r2SCAN+U run on wilhelmkleinite (ZnFe2As2O10H2) finished: volume of the conventional unit cell = 376.0 Å³, number of atoms in the cell = 34